Calculated properties

| Formula | Symmetry | Method | Result |
|---|---|---|---|
| Ca₂ScIrO₆ | P2₁/c, monoclinic | DFT-r2SCAN | Ir atomic magnetic moment μ(Ir) 0.84 Bohr magnetons |
| YbV₄O₈ | P2₁/c, monoclinic | r2SCAN+U | Yb atomic magnetic moment μ(Yb) -0.69 Bohr magnetons |
| K₂Pu₂VS₆ | C2/m, monoclinic | r2SCAN+rVV10 | Pu atomic magnetic moment μ(Pu) 4.30 Bohr magnetons; V atomic magnetic moment μ(V) 1.99 Bohr magnetons |
| KIn₂PuI₆ | R3, rhombohedral | r2SCAN+rVV10 | Pu atomic magnetic moment μ(Pu) 4.93 Bohr magnetons |
| Sc₄Co | I4₁/amd, tetragonal | DFT-r2SCAN | Sc atomic magnetic moment μ(Sc) 0.08 Bohr magnetons; Co atomic magnetic moment μ(Co) -0.03 Bohr magnetons |
| InGa2NpCl6 | R3 | r2SCAN+rVV10 | Np atomic magnetic moment μ(Np) 3.68 Bohr magnetons |
| NiUSe3 | Pnma | DFT-r2SCAN | Ni atomic magnetic moment μ(Ni) -0.03 Bohr magnetons; U atomic magnetic moment μ(U) 2.03 Bohr magnetons |
| Ca₃UZr₂N₆ | C2/m, monoclinic | DFT-r2SCAN | U atomic magnetic moment μ(U) 0.87 Bohr magnetons |